Simulation summary

At the OFR2 level, Ga6 La1 Ni2 Pt2 (Amm2) shows a unit-cell volume of 347.8 Å³ and a number of formula units Z of 2.
According to r2SCAN+rVV10, Ra2Ca2P2O (I4/mmm) has a unit-cell volume of 372.5 Å³ and a number of formula units Z of 2.
At the DFT-PBEsol level, Au3 Mg2 Rh1 Zn10 (Cm) shows a unit-cell volume (Z = 2) of 493.0 Å³ and a volume per atom of 15.41 Å³.
According to HSE06+D3, BeSnSb2 (I-42d) has a unit-cell volume of 424.2 Å³ and a number of formula units Z of 4.
According to PET-OMat-S (machine-learned potential), As1 Ga1 In4 P4 (R3m) has a unit-cell volume (hexagonal axes, 30 atoms) of 777.9 Å³ and a volume per atom of 25.93 Å³.
According to DFT-PBEsol, Al2 Hf1 Pd4 Ti1 (P6̄m2) has a unit-cell volume of 128.4 Å³ and a number of atoms in the cell of 8.
According to EAM (force field), Co6 Mo1 W1 (P6̄m2) has a unit-cell volume of 97.36 Å³ and a number of formula units Z of 1.
According to DFT-PBEsol, C1 N2 Nb1 Ta1 V1 (Amm2) has a unit-cell volume of 255.8 Å³ and a number of atoms in the cell of 24.